Computed values

Crystal, Symmetry, Case, Functional, Result, measured
tetragonal Sr3La2Sb4, No. 92, -, "PET-MAD, harmonic, on a structure that the potential relaxed and DFT didn't", MLIP ratio of the top to the bottom of the first phonon gap (1 if gapless) 1; vibrational zero-point energy calculated with a machine learning force field 17.2 meV atom⁻¹; MLIP vibrational entropy S_vib at 298 K 427.5 J/(mol K), -
hexagonal V6CoSe2, No. 189, -, PBEsol+DMFT, electronic specific-heat coefficient γ 28.656 mJ/(mol K²), -
tetragonal FeTi2Si2, No. 127, "(100) face, thickness t = 9.0 Å", PBEsol+DMFT, electronic specific-heat coefficient γ 27.850 mJ/(mol K²), -
GdSn22SbO48, Cmm2, -, "a learned potential, harmonic, at constant volume, without any electrons' part, on a structure that the potential relaxed and DFT didn't", MLIP harmonic C_V(298 K) 1310 J/(mol K), -
orthorhombic vanadium(IV) oxide (VO2), No. 61, -, r²SCAN+U, S_vib(50 K) 0.9 J/(mol K); S_vib(100 K) 6.9 J/(mol K); S_vib(200 K) 26.4 J/(mol K); S_vib(298 K) 45.6 J/(mol K); S_vib(600 K) 89.1 J/(mol K); S_vib(1000 K) 125.4 J/(mol K), VO2 (P21/c): standard entropy 51 J/(mol K) (298 K)
Y3Pd2AuIn3, P-62m, -, r2SCAN meta-GGA, energy above hull (E_hull) 32 meV atom⁻¹; atomization energy per atom 4.34 eV per atom; density of states at the Fermi level 0.57 per eV per atom; γ_bare 12.15 mJ/(mol K²); density ρ 8.51 g cm⁻³; ΔE_f with SOC -0.880 eV per atom, -
tetragonal Nb4N3, -, -, PBEsol+DMFT, electronic specific-heat coefficient γ 8.190 mJ/(mol K²), -
orthorhombic tricobalt boride, No. 63, "double counting: fixed, kelvin: 600", "PBEsol+DMFT at 600 K with a fixed double counting, paramagnetic", "DMFT spectral gap in the paramagnetic state 0.0 eV; mass renormalisation factor within DMFT 2.00; Sommerfeld parameter γ per f.u. in dynamical mean-field theory (DMFT) 47.1 mJ/(mol K²); DMFT long-time local moment along one axis in the paramagnetic state, maximum over sites 0.60 μB; largest equal-time local moment along one axis in DMFT 1.55 μB", "Co3B (Pnma): band gap 0 eV (a metal, no gap), Sommerfeld coefficient 21.148 mJ/(mol K²)"
monoclinic Pd2InSi, No. 14, -, r2SCAN meta-GGA, energy above hull (E_hull) 0.0 meV atom⁻¹; atomization energy per atom 4.40 eV per atom; density of states at the Fermi level 0.23 per eV per atom; γ_bare 2.20 mJ/(mol K²); density ρ 8.81 g cm⁻³, -
monoclinic dialuminium titanium pentaoxide (Al2TiO5), No. 15, -, "r²SCAN, harmonic", "vib. entropy (298 K, r2SCAN) 103.2 J/(mol K); r2SCAN wavenumber of the highest optical mode at Γ excluding the non-analytical term 827 cm^-1; largest-magnitude imaginary frequency in the r2SCAN phonon spectrum (shown as negative, 0 if none) 0 cm^-1; r2SCAN frequency of the lowest optical mode at Γ (negative values denote imaginary frequencies) 89 cm^-1; mode-averaged phonon frequency ω_avg from the r2SCAN meta-GGA 451 cm^-1; r2SCAN ZPE 83.9 meV atom⁻¹", "Al2TiO5 (rhomb, Cmcm): standard entropy 109.6 J/(mol K) (298 K)"
orthorhombic GeBrF, No. 33, -, "r²SCAN+rVV10, harmonic, at constant volume", "constant-volume heat capacity at 298 K (r2SCAN, harmonic approximation) 69.6 J/(mol K)", -
Sr2Ge2Sb, P4/mbm, -, r²SCAN+rVV10, energy above hull (E_hull) 127 meV atom⁻¹; atomization energy per atom 3.67 eV per atom; density of states at the Fermi level 0.25 per eV per atom; γ_bare 2.95 mJ/(mol K²); density ρ 5.32 g cm⁻³; ΔE_f with SOC -0.706 eV per atom, -
orthorhombic Ba3LaTe4, No. 65, -, r²SCAN+rVV10, energy above hull (E_hull) 31 meV atom⁻¹; atomization energy per atom 4.63 eV per atom; density of states at the Fermi level 0.32 per eV per atom; γ_bare 6.00 mJ/(mol K²); density ρ 5.49 g cm⁻³; ΔE_f with SOC -2.009 eV per atom, -
orthorhombic Sr2RhAuAl4, No. 38, -, r2SCAN meta-GGA, energy above hull (E_hull) 30 meV atom⁻¹; atomization energy per atom 3.99 eV per atom; density of states at the Fermi level 0.43 per eV per atom; γ_bare 8.16 mJ/(mol K²); density ρ 5.34 g cm⁻³; ΔE_f with SOC -0.654 eV per atom, -
orthorhombic Co3Si, No. 63, "(001) face, thickness t = 3.6 Å", PBEsol+DMFT, electronic specific-heat coefficient γ 56.24 mJ/(mol K²), -
trigonal Co2AlSi2, No. 164, -, r2SCAN meta-GGA, S_vib(50 K) 2.5 J/(mol K); S_vib(100 K) 18.5 J/(mol K); S_vib(200 K) 64.0 J/(mol K); S_vib(298 K) 103.0 J/(mol K); S_vib(600 K) 183.0 J/(mol K); S_vib(1000 K) 245.0 J/(mol K), -